crystal	functional	visible light transmission (VLT) at 10 nm film thickness [%]	plasmonic quality factor −ε1/ε2 at 633 nm	reflectivity R(λ = 633 nm) [%]	variation of reflectance R with polarisation at 633 nm [points]	imaginary part of the interband dielectric function averaged over 800–2500 nm	mean absorption cross section per unit volume of a small sphere in water at wavelengths from 700 to 1350 nm [μm² per μm³]
antiperovskite Sc3AlC	r2SCAN meta-GGA	24	0.00	40	0	18.7	5.1